Simulation summary

crystal; space group; functional; remark; result
trigonal Sn2AuIr; P-3m1, no. 164; r²SCAN; -; "electrons per atom (filled shells, Sn 5p) 2.6; band centre from the Fermi level (filled shells, Sn 5p) -3.70 eV"
Na2CaHfTe4; P2/m; PBEsol; without LO-TO splitting; top optical phonon 207 cm-1
Y0.8Hf0.2O1.16N0.29 gate dielectric on GaN; -; r2SCAN with hybrid band edges; a learned potential made the glass; hole barrier -0.327 eV
tetragonal Ni9WSc2; P4/mmm, no. 123; r²SCAN; -; mean interband ε2 from 800 to 2500 nm 37